Calculated properties

Ag₃In/GaAs(110)
functional: r2SCAN with HSE06 band edges
remark: this method failed its lab check
n-type Schottky barrier: 0.83 eV
p-type Schottky barrier: 0.40 eV

Na₂LuMoO₈P [Ibca, No. 73], lutetium-on-sodium antisite defect (Lu_Na)
functional: r2SCAN with HSE06 band edges
remark: further charges may be stable
charge-state transition level (2+/+) referenced to the VBM: 4.27 eV
charge-state transition level (2+/+) under the CBM: 1.44 eV
charge-state transition level (+/0) referenced to the VBM: 4.84 eV
charge-state transition level (+/0) under the CBM: 0.87 eV

TiCr2SiC4 [P3m1]
functional: r2SCAN meta-GGA
remark: without LO-TO splitting
highest Γ-point phonon frequency: 753 cm⁻¹

HfBaSi₃O₉ [P6̄c2, No. 188], missing oxygen atom (v_O), 6k position, fractional coordinates 0.42, 0.28, 0.25
functional: r2SCAN with HSE06 band edges
charge-state transition level (2+/0) referenced to the VBM: 2.64 eV
charge-state transition level (2+/0) under the CBM: 3.84 eV
charge-state transition level (0/-) referenced to the VBM: 6.11 eV
charge-state transition level (0/-) under the CBM: 0.37 eV

Mn2Cu3Al [R-3m]
functional: r2SCAN meta-GGA
elastic shear modulus: 89 GPa
tensile modulus: 214 GPa

W₂CrYO₈ [P2/c, No. 13]
functional: r2SCAN+U shifted to the HSE06 gap
static refractive index n(0): 2.59
electronic part of the relative permittivity (ε_el): 6.69
refractive index at a wavelength of 589 nm: 2.24
birefringence in the long-wavelength limit: 0.217
optical anisotropy Δn (589 nm): 0.770
absorption threshold for vertical transitions at α = 1 μm⁻¹: 0.95 eV

Ge15P8Te4 [Pm-3n]
functional: r2SCAN+rVV10
net magnetic moment μ: 0.0 Bohr magnetons per atom

Co₂Y₅O₁₂ [P1, No. 1]
functional: r2SCAN+U
computed smallest direct gap: 0.69 eV

Zr₃AlN₂ [P6₃/mmc, No. 194]
functional: r2SCAN meta-GGA
free-carrier plasma energy without interband screening: 2.73 eV
smallest principal value of unscreened ħω_p: 2.56 eV
lowest-energy plasmon: 15.08 eV
localised surface plasmon Q factor (−ε_1/ε_2) for 633 nm light: 0.21
solar absorptance of an opaque sample: 42 %
visible transmittance T_vis at a film thickness of 10 nm: 23 %

Ca(OH)Cl [P3m1]
functional: r2SCAN+rVV10
formation energy: -2.4 eV/atom

Zr₅MgSb₃ [P6₃/mcm, No. 193]
functional: r2SCAN meta-GGA
mean atoms-in-molecules (AIM) basin volume for Mg: 8.4 Å^3
mean atoms-in-molecules (AIM) basin volume for Zr: 18.6 Å^3
mean atoms-in-molecules (AIM) basin volume for Sb: 30.1 Å^3

NpY₂Cs₃S₆ [C2/m, No. 12]
functional: r2SCAN+rVV10
m*_DOS (electrons): 1.2 m_e
300 K effective density of conduction-band states N_C: 3.2e+19 per cm³
spacing of the two lowest conduction bands in the spin channel of the CBM: 0.27 eV
effective hole mass: 10 m_e
density-of-states mass m_d* for holes: 8.5 m_e
valence-band effective DOS at 300 K: 6.2e+20 per cm³

Ir₂RhNiCo₄ [P4/mmm, No. 123]
functional: r2SCAN meta-GGA
imaginary part of the interband dielectric function at 3 eV: 19
imaginary part of the interband dielectric function at 5 eV: 6.2

GaSb₂S₄Cl [P2₁/m, No. 11]
functional: G0W0 with spin-orbit coupling
computed VBM–CBM gap: 2.6 eV

SnK₂CsBS₅ [C2/c, No. 15]
functional: r2SCAN+rVV10
density ρ: 2.97 g cm⁻³
decomposition energy (negative if stable): 21 meV/atom
energy of cohesion: 3.84 eV/atom

TmCuPb [P63mc]
functional: r2SCAN + SOC
remark: The undoped crystal's own electrons and holes change the coefficient by 10 μV/K or more up to 10²⁰ per cm³ at 300 K, up to 10²¹ at 600 K and up to 10²¹ at 900 K, and the second set's often at heavier doping and lower temperature too. Those values, of which some even have their sign reversed, hang on the overlap, and on giving electrons and holes the same relaxation time. r2SCAN can close a real gap. In the DFT code and without spin-orbit coupling, HSE06 gives these bands no gap
σ/τ at zero doping and T = 300 K: 85 ×10¹⁸ per Ω m s
σ/τ at zero doping and T = 600 K: 85 ×10¹⁸ per Ω m s
σ/τ at zero doping and T = 900 K: 85 ×10¹⁸ per Ω m s